Simulation summary

r2SCAN gives Ti3Sn2O10 (P1, No. 1) a theoretical electronic band gap of 2.26 eV.